Calculated properties

Task: estimate the DFT-PBEsol result for SrGeSO6 [P312].
Answer: volume 11.7 Å³/atom

Q: What does DFT-r2SCAN give for SiZnZr [P-6m2, no. 187]?
A: The states at the Fermi level is 0.13 per eV per atom.

Q: What does r2SCAN+SOC give for GaLaOSe2 [Pca2_1, no. 29]?
A: The undoped Seebeck coefficient with scattering by density of states (900 K) is 488 μV/K.

Q: What does r2SCAN+SOC give for holes in Cu2CdO4 [I41/amd] (remark: The undoped crystal's own electrons and holes change the coefficient by 10 μV/K or more up to 10¹⁹ per cm³ at 600 K and up to 10²⁰ at 900 K, and the second set's often at heavier doping and lower temperature too. Those values, of which some even have their sign reversed, hang on the gap, and on giving electrons and holes the same relaxation time. r2SCAN usually makes a gap too narrow. HSE06 gives these bands a gap of 2.40 eV)?
A: The Seebeck coefficient at 600 K (doping 1e+18 per cm³) is 319 μV/K, the Seebeck coefficient at 600 K (doping 1e+19 per cm³) is 654 μV/K, the Seebeck coefficient at 600 K (doping 1e+20 per cm³) is 466 μV/K and the Seebeck coefficient at 600 K (doping 1e+21 per cm³) is 270 μV/K.